Computed values

* SSeSn$_3$Te [P2$_1$/m, monoclinic], holes: r2SCAN + spin-orbit coupling (remark: The undoped crystal's own electrons and holes change the coefficient by 10 μV/K or more up to 10¹⁹ per cm³ at 600 K and up to 10¹⁹ at 900 K, and the second set's often at heavier doping and lower temperature too. Those values, of which some even have their sign reversed, hang on the gap, and on giving electrons and holes the same relaxation time. r2SCAN usually makes a gap too narrow. HSE06 gives these bands a gap of 0.54 eV) largest ratio of power factor to scattering time at 300 K 8.2 ×10¹⁰ W/(m K² s), largest ratio of power factor to scattering time at 600 K 18 ×10¹⁰ W/(m K² s), largest ratio of power factor to scattering time at 900 K 27 ×10¹⁰ W/(m K² s)
* BaLa2Ag3 [P4/mmm]: PBEsol minimum optical phonon frequency ω$_{min}$ at the Γ point (imaginary modes negative) 39.58 cm⁻¹
* CLa$_3$Sb [P6$_3$/mmc, hexagonal]: r2SCAN+rVV10 CIELAB lightness L* 68, CIELAB a* (+ red, − green) -1, CIELAB b* (+ yellow, − blue) -3, C*$_{ab}$ 3
* B$_2$U [P6/mmm, hexagonal]: HSE06 D(E) averaged from about 0.4 eV below to about 0.4 eV above E$_F$ 0.510 states/eV per atom
* Ca$_3$Y [Pm$\bar{3}$m, cubic]: WC D(E) averaged from about 0.2 eV below to about 0.2 eV above E$_F$ 2.128 states/eV per atom, Fermi velocity averaged over the Fermi surface 1.923 10⁵ m/s
* (010)-oriented InLa$_3$O$_6$ surface [Cmc2$_1$, orthorhombic], terminated by 2 O over O and 3 La, from the bulk band edges: HSE06 surface ionization energy 6.85 eV
* rock-salt CaO [Fm-3m], interstitial O: r2SCAN with HSE06 band edges ZPL (h⁺ capture at q = -2) 3.12 eV, lattice relaxation energy for hole capture by the -2 charge state 1.23 eV, average phonon energy for hole capture in charge state -2 39 meV, lower-bound Huang-Rhys factor for capture of a hole by the defect with charge -2 31.9, classical NMP hole-capture barrier (initial charge state -2) 0.72 eV, vertical emission energy for radiative hole capture by the -2 state 1.88 eV
* (10$\bar{2}$)-oriented ClNbO$_8$Pb$_2$Se$_2$ surface [P2$_1$, monoclinic], terminated by O (out of OSe) over Se (out of OSe) and O, from the bulk band edges: r2SCAN surface ionization energy 6.97 eV
* LaInWO6 [P-31c]: r2SCAN + spin-orbit coupling spin-splitting energy ΔE (VB) 0.00 meV, VB spin-splitting coefficient α 0.00 eV Å, spin splitting of the conduction band 0.00 meV, linear spin-splitting coefficient of the conduction band 0.00 eV Å
* LaYCu3 [Cmcm]: r2SCAN spectral width of the indefinite-permittivity range 0.00 eV, avg. Im ε$_{inter}$ for λ from 800 to 2500 nm 52
* CuNb$_2$Se$_4$ [P3m1, trigonal]: r2SCAN+rVV10 CIELAB lightness L* 68, CIELAB a* (+ red, − green) -2, CIELAB b* (+ yellow, − blue) -5, C*$_{ab}$ 5
* Fe$_6$NPd$_{12}$ [R$\bar{3}$m, rhombohedral]: r2SCAN ρλ product along the least favorable axis 25.6 ×10⁻¹⁶ Ω m², spin polarization P of the electric current 50 %